compound, method, result
GaP1−xSbx (x = 0.1875)/AlxGa1−xP (x = 0.25) on Al0.25Ga0.75P(110), HSE06 with spin–orbit coupling, electron barrier from the first layer into the second 0.194 eV; hole barrier from the first layer into the second 0.786 eV; calculated first layer's gap 1.256 eV; calculated second layer's gap 2.236 eV
In0.125Al0.875N/Al0.75Ga0.25N on GaN(0001), HSE06 with spin–orbit coupling, electron barrier from the first layer into the second 0.246 eV; calculated first layer's gap 4.34 eV; calculated second layer's gap 4.54 eV
AlAs0.3125P0.6875/In0.1875Ga0.8125P on GaAs(001), HSE06 with spin–orbit coupling, electron barrier from the first layer into the second 0.387 eV; hole barrier from the first layer into the second -0.419 eV; calculated first layer's gap 1.880 eV; calculated second layer's gap 1.849 eV
In0.125Al0.0625Ga0.8125Sb/In0.875Al0.0625Ga0.0625As on GaSb(001), HSE06 with spin–orbit coupling, electron barrier from the first layer into the second -0.802 eV; hole barrier from the first layer into the second 0.595 eV; calculated first layer's gap 0.539 eV; calculated second layer's gap 0.332 eV
InAs/AlxGa1−xSb (x = 0.1875) on InAs(001), HSE06 with spin–orbit coupling, electron barrier from the first layer into the second 1.034 eV; hole barrier from the first layer into the second -0.524 eV; calculated first layer's gap 0.300 eV; calculated second layer's gap 0.810 eV
AlAs1−xSbx (x = 0.5625)/GaAs1−xSbx (x = 0.375) on InP(001), HSE06 with spin–orbit coupling, electron barrier from the first layer into the second -0.484 eV; hole barrier from the first layer into the second -0.358 eV; calculated first layer's gap 1.48 eV; calculated second layer's gap 0.637 eV
Hg0.4375Zn0.5625S/Zn0.5Cd0.125Mg0.375S0.75Se0.125Te0.125 on GaAs(110), HSE06 with spin–orbit coupling, electron barrier from the first layer into the second 0.955 eV; hole barrier from the first layer into the second 0.0125 eV; calculated first layer's gap 1.69 eV; calculated second layer's gap 2.66 eV
Si0.59375Ge0.3125Sn0.09375/Si0.1875Ge0.8125 on Si0.1875Ge0.8125(001), HSE06 with spin–orbit coupling, electron barrier from the first layer into the second 0.278 eV; hole barrier from the first layer into the second -0.203 eV; calculated first layer's gap 0.850 eV; calculated second layer's gap 0.926 eV